Simulation summary

crystal & symmetry & functional & result \\
\hline
FeNi7 & P4/mmm & DFT-r2SCAN & unit-cell volume (8 atoms) 85.36 Å³ \\
orthorhombic ErSiH & Cmcm & DFT-r2SCAN & unit-cell volume 172.0 Å³; number of formula units Z 4 \\
monoclinic BiMg₂Se₃F & P2₁/c & r2SCAN+rVV10 & unit-cell volume (56 atoms) 1236 Å³ \\
IrNiPd4 & Amm2 & DFT-PBEsol & unit-cell volume 166.9 Å³; number of formula units Z 2 \\
orthorhombic TiMoS₅ & Pmn2₁ & rev-vdW-DF2 & unit-cell volume (Z = 2) 262.5 Å³; volume per atom 18.75 Å³ \\
hexagonal YNi₄Cu & P6/mmm & DFT-r2SCAN & unit-cell volume 161.4 Å³; number of atoms in the cell 12 \\
orthorhombic MgCd₇Ga & Fmm2 & DFT-PBEsol & unit-cell volume (36 atoms) 739.0 Å³ \\
orthorhombic Cd₃HgSeTe₃ & Amm2 & DFT-PBEsol & unit-cell volume (16 atoms) 422.3 Å³; volume per atom 26.40 Å³ \\
CaZrSb & P4/nmm & DFT-r2SCAN & unit-cell volume 160.6 Å³; number of atoms in the cell 6; volume per atom 26.76 Å³ \\
monoclinic TiNbC & Cm & DFT-HSE06 & unit-cell volume (Z = 6) 240.4 Å³; volume per atom 13.35 Å³ \\
rhombohedral NaNCO & R3m & LAK & unit-cell volume (hexagonal axes, 12 atoms) 159.7 Å³ \\
tetragonal UFe₂Ni & P4/mmm & DFT-r2SCAN & unit-cell volume (4 atoms) 54.44 Å³ \\
tetragonal TaGeSi & I4mm & DFT-r2SCAN & unit-cell volume 91.78 Å³; number of atoms in the cell 6; volume per atom 15.30 Å³ \\
clinopyroxene magnesium metagermanate & - & rigid-ion Morse (force field) & unit-cell volume 464.3 Å³; number of atoms in the cell 40; volume per atom 11.61 Å³ \\
B2NAs & P-4m2 & PW91 & unit-cell volume 39.04 Å³; number of formula units Z 1; volume per atom 9.761 Å³ \\
monoclinic CuMg₂InSe₄ & Cm & DFT-r2SCAN & unit-cell volume (Z = 2) 407.4 Å³; volume per atom 25.46 Å³ \\
LaCu2Sn2 & P4/nmm & PET-MAD-S 1.6 (machine-learned potential) & unit-cell volume 213.3 Å³; number of formula units Z 2 \\
orthorhombic Y₂Cu₅Zn₅ & Pmmm & DFT-r2SCAN & unit-cell volume (12 atoms) 186.2 Å³ \\
SrHfSb2Se2 & P4mm & DFT-PBEsol & unit-cell volume (6 atoms) 150.1 Å³ \\
AgPtB & P-3m1 & PET-OMAD-S (machine-learned potential) & unit-cell volume 156.3 Å³; number of formula units Z 4; volume per atom 13.03 Å³ \\
TiCoSn & F-43m & B3LYP & unit-cell volume 219.0 Å³; number of atoms in the cell 12 \\
rhombohedral LiMn₂VO₆ & R3 & r2SCAN+U & unit-cell volume (hexagonal axes) 282.6 Å³; number of formula units Z 3 \\
triclinic SiGe₃N₄O₂ & P1 & DFT-r2SCAN & unit-cell volume (10 atoms) 132.7 Å³; volume per atom 13.27 Å³ \\
hexagonal YSc & P6̄m2 & DFT-PBEsol & unit-cell volume 54.75 Å³; number of formula units Z 1; volume per atom 27.37 Å³ \\